compound	space group	method	result
Ba2PtCuBi2	P-6m2	PET-MAD-S 1.6 (machine-learned potential)	volume of the unit cell 187.0 Å³; number of atoms in the cell 6
HfTaC	F-43m, cubic	r2SCAN	volume of the unit cell 717.6 Å³; number of formula units Z 16